Simulation summary

- GdF3 [P63/m]: PBEsol cell volume V (8 atoms) 111.4 Å³, volume per atom 13.92 Å³
- TaNb5BiTe [No. 25]: r2SCAN unit-cell volume 149.8 Å³, number of formula units Z 1
- SbO2 [Pbcn]: r2SCAN+rVV10 conventional cell volume (12 atoms) 159.4 Å³
- Sc2CuAg3Al6 [No. 187]: r2SCAN unit cell volume (12 atoms) 207.4 Å³
- CsAgTe2 [No. 12]: r2SCAN+rVV10 volume of the conventional unit cell (Z = 4) 583.5 Å³, volume per atom 36.47 Å³
- AgZn2GaS4 [No. 121]: r2SCAN unit cell volume 328.1 Å³, number of atoms in the cell 16
- rock-salt CsBr [Fm-3m]: WC conventional cell volume 374.6 Å³, number of atoms in the cell 8
- BeCd4Te5 [I-4]: r2SCAN unit cell volume (20 atoms) 645.0 Å³, volume per atom 32.25 Å³
- Mg6CdIn [No. 187]: r2SCAN unit-cell volume (8 atoms) 174.4 Å³
- melilite-type Ba2FeGe2O7: r2SCAN unit cell volume 397.0 Å³, number of formula units Z 2
- FrRb2I3 [P-3m1]: PET-MAD-S 1.6 (machine-learned potential) volume of the unit cell 329.3 Å³, number of atoms in the cell 6
- Sc2TiS4 [No. 65]: rVV10 unit-cell volume 272.3 Å³, number of formula units Z 2, volume per atom 19.45 Å³
- MnVF4 [No. 65]: r2SCAN unit cell volume 152.3 Å³, number of formula units Z 2
- HgPb3STe3 [No. 160]: r2SCAN unit cell volume (hexagonal axes) 977.1 Å³, number of atoms in the cell 24
- PdO2 [I41/amd]: SevenNet-l3i5 (machine-learned potential) volume of the unit cell 150.4 Å³, number of formula units Z 4
- BaAu3Si [No. 107]: r2SCAN cell volume 226.4 Å³, number of atoms in the cell 10
- AgIn3Sb2Te2 [No. 35]: r2SCAN+rVV10 cell volume V (16 atoms) 546.4 Å³, volume per atom 34.15 Å³
- wurtzite AlN: r2SCAN+SOC volume of the unit cell (4 atoms) 41.61 Å³
- LaAg2 [P6/mmm]: PW91 unit cell volume (3 atoms) 75.19 Å³
- RbNa2VO4 [No. 121]: SCAN+rVV10 unit cell volume (Z = 2) 244.0 Å³
- ScTiN2 [No. 59]: PBE conventional cell volume 83.65 Å³, number of atoms in the cell 8
- YAu4Ag2 [No. 139]: r2SCAN volume of the conventional unit cell (Z = 2) 271.2 Å³
- MoWSe4 [P-6m2]: HSE06+D3(BJ) unit cell volume 113.3 Å³, number of formula units Z 1
- Cd4MgS4Te [No. 119]: PET-MAD-S 1.6 (machine-learned potential) unit cell volume 530.3 Å³, number of formula units Z 2